With r2SCAN+rVV10, we obtain for glassy Hf0.48Si0.35Al0.17Ox (remark: a learned potential made the glass) a Cahill-Pohl minimum thermal conductivity at 300 K of 0.96 W/(m K), a high-temperature amorphous limit of thermal conductivity (Cahill–Pohl) of 1.1 W/(m K), a longitudinal sound velocity of 4.98 km s⁻¹ and a transverse acoustic velocity of 2.72 km s⁻¹.

With r2SCAN+rVV10, we obtain for glassy B–C (35 at.% B and 65 at.% C, density 2.583 g/cm³) (remark: a learned potential made the glass) a Cahill-Pohl minimum thermal conductivity at 300 K of 1.9 W/(m K), a high-temperature amorphous limit of thermal conductivity (Cahill–Pohl) of 4.2 W/(m K), a longitudinal sound velocity of 13.3 km s⁻¹ and a transverse acoustic velocity of 7.70 km s⁻¹.

Calculations on glassy Al0.73Ge0.27Ox with r2SCAN+rVV10 (remark: a learned potential made the glass) yield a Cahill-Pohl minimum thermal conductivity at 300 K of 1.3 W/(m K), a high-temperature amorphous limit of thermal conductivity (Cahill–Pohl) of 1.6 W/(m K), a longitudinal sound velocity of 6.69 km s⁻¹ and a transverse acoustic velocity of 3.75 km s⁻¹.

With r2SCAN+rVV10, we obtain for amorphous Al56Hf34Ti10 oxide (remark: a learned potential made the glass) a Cahill-Pohl minimum thermal conductivity at 300 K of 1.2 W/(m K), a high-temperature amorphous limit of thermal conductivity (Cahill–Pohl) of 1.4 W/(m K), a longitudinal sound velocity of 5.96 km s⁻¹ and a transverse acoustic velocity of 3.15 km s⁻¹.

With r2SCAN+rVV10, we obtain for glassy Ge–Sb–Te–Se (8 at.% Ge, 29 at.% Sb, 10 at.% Te and 53 at.% Se) (remark: a learned potential made the glass; its conductivities tend to be high) a Cahill-Pohl minimum thermal conductivity at 300 K of 0.25 W/(m K), a high-temperature amorphous limit of thermal conductivity (Cahill–Pohl) of 0.26 W/(m K), a longitudinal sound velocity of 2.21 km s⁻¹ and a transverse acoustic velocity of 1.20 km s⁻¹.

With r2SCAN+rVV10, we obtain for glassy Si-Y-O-N (cation ratio Si:Y = 72:28, N/(N+O) = 0.48) (remark: a learned potential made the glass) a Cahill-Pohl minimum thermal conductivity at 300 K of 1.2 W/(m K), a high-temperature amorphous limit of thermal conductivity (Cahill–Pohl) of 1.5 W/(m K), a longitudinal sound velocity of 7.05 km s⁻¹ and a transverse acoustic velocity of 3.93 km s⁻¹.

With r2SCAN+rVV10, we obtain for amorphous C91H9 at 2.276 g/cm³ (remark: a learned potential made the glass) a Cahill-Pohl minimum thermal conductivity at 300 K of 1.8 W/(m K), a high-temperature amorphous limit of thermal conductivity (Cahill–Pohl) of 3.6 W/(m K), a longitudinal sound velocity of 12.0 km s⁻¹ and a transverse acoustic velocity of 6.96 km s⁻¹.

With r2SCAN+rVV10, we obtain for amorphous Ge17In12Te71 (remark: a learned potential made the glass; its conductivities tend to be high) a Cahill-Pohl minimum thermal conductivity at 300 K of 0.24 W/(m K), a high-temperature amorphous limit of thermal conductivity (Cahill–Pohl) of 0.25 W/(m K), a longitudinal sound velocity of 2.28 km s⁻¹ and a transverse acoustic velocity of 1.22 km s⁻¹.

Calculations on glassy CH (atomic ratio C:H = 55:45, density 2.090 g/cm³) with r2SCAN+rVV10 (remark: a learned potential made the glass; the glass is under strong stress) yield a Cahill-Pohl minimum thermal conductivity at 300 K of 2.1 W/(m K), a high-temperature amorphous limit of thermal conductivity (Cahill–Pohl) of 4.3 W/(m K), a longitudinal sound velocity of 11.6 km s⁻¹ and a transverse acoustic velocity of 6.28 km s⁻¹.

With r2SCAN+rVV10, we obtain for glassy Sn–Ge–As–Te (8 at.% Sn, 41 at.% Ge, 20 at.% As and 31 at.% Te) (remark: a learned potential made the glass; its conductivities tend to be high) a Cahill-Pohl minimum thermal conductivity at 300 K of 0.35 W/(m K), a high-temperature amorphous limit of thermal conductivity (Cahill–Pohl) of 0.36 W/(m K), a longitudinal sound velocity of 2.88 km s⁻¹ and a transverse acoustic velocity of 1.59 km s⁻¹.

With r2SCAN+rVV10, we obtain for glassy Sn0.42Mg0.3Zr0.2Zn0.08Ox (remark: a learned potential made the glass) a Cahill-Pohl minimum thermal conductivity at 300 K of 1.0 W/(m K), a high-temperature amorphous limit of thermal conductivity (Cahill–Pohl) of 1.2 W/(m K), a longitudinal sound velocity of 5.73 km s⁻¹ and a transverse acoustic velocity of 2.97 km s⁻¹.

Calculations on amorphous Zr85Ta9La6 oxide with r2SCAN+rVV10 (remark: a learned potential made the glass) yield a Cahill-Pohl minimum thermal conductivity at 300 K of 1.0 W/(m K), a high-temperature amorphous limit of thermal conductivity (Cahill–Pohl) of 1.2 W/(m K), a longitudinal sound velocity of 5.66 km s⁻¹ and a transverse acoustic velocity of 2.88 km s⁻¹.

Calculations on glassy Hf-La-O-N (cation ratio Hf:La = 78:22, N/(N+O) = 0.44) with r2SCAN+rVV10 (remark: a learned potential made the glass) yield a Cahill-Pohl minimum thermal conductivity at 300 K of 0.81 W/(m K), a high-temperature amorphous limit of thermal conductivity (Cahill–Pohl) of 0.89 W/(m K), a longitudinal sound velocity of 4.63 km s⁻¹ and a transverse acoustic velocity of 2.36 km s⁻¹.

Calculations on amorphous B69Ca31 oxide with r2SCAN+rVV10 (remark: a learned potential made the glass) yield a Cahill-Pohl minimum thermal conductivity at 300 K of 1.1 W/(m K), a high-temperature amorphous limit of thermal conductivity (Cahill–Pohl) of 1.3 W/(m K), a longitudinal sound velocity of 5.79 km s⁻¹ and a transverse acoustic velocity of 3.01 km s⁻¹.

Calculations on glassy Ge–As–Te–Se (21 at.% Ge, 18 at.% As, 47 at.% Te and 14 at.% Se) with r2SCAN+rVV10 (remark: a learned potential made the glass; its conductivities tend to be high) yield a Cahill-Pohl minimum thermal conductivity at 300 K of 0.26 W/(m K), a high-temperature amorphous limit of thermal conductivity (Cahill–Pohl) of 0.26 W/(m K), a longitudinal sound velocity of 2.29 km s⁻¹ and a transverse acoustic velocity of 1.26 km s⁻¹.

Calculations on amorphous Ge43Se40Te17 with r2SCAN+rVV10 (remark: a learned potential made the glass; its conductivities tend to be high) yield a Cahill-Pohl minimum thermal conductivity at 300 K of 0.30 W/(m K), a high-temperature amorphous limit of thermal conductivity (Cahill–Pohl) of 0.31 W/(m K), a longitudinal sound velocity of 2.50 km s⁻¹ and a transverse acoustic velocity of 1.38 km s⁻¹.